DFT results

* YScZr₂N₄ (R3̄m), spin-orbit: if heavy: anisotropic Eliashberg theory in r2SCAN r2SCAN superconducting critical temperature from the anisotropic Eliashberg equations with any spin–orbit coupling (SOC) correction applied 2.1 K
* Zr2Zn2In (Cmmm): anisotropic Eliashberg theory in r2SCAN r2SCAN superconducting critical temperature from the anisotropic Eliashberg equations with any spin–orbit coupling (SOC) correction applied 0.1 K
* Nb₃Mo₂Ru (Cmmm): anisotropic Eliashberg theory in r2SCAN r2SCAN superconducting critical temperature from the anisotropic Eliashberg equations with any spin–orbit coupling (SOC) correction applied 0.3 K
* Sc₃GeS₂ (C2/m), spin-orbit: if heavy: anisotropic Eliashberg theory in r2SCAN r2SCAN superconducting critical temperature from the anisotropic Eliashberg equations with any spin–orbit coupling (SOC) correction applied 0.0 K
* Sc₃AlO (Pm3̄m), spin-orbit: if heavy: anisotropic Eliashberg theory in r2SCAN r2SCAN superconducting critical temperature from the anisotropic Eliashberg equations with any spin–orbit coupling (SOC) correction applied 0.8 K